DFT results

* MgCdO2 [R-3m]: r²SCAN r2SCAN high-frequency relative permittivity 4.18